- trigonal Hg$_3$SSe$_2$ in P31m: PBEsol volume of the unit cell (12 atoms) 331.8 Å³, volume per atom 27.65 Å³
- cubic Ti$_6$ZnSb in Pm$\bar{3}$: r²SCAN unit cell volume (8 atoms) 136.0 Å³, volume per atom 17.00 Å³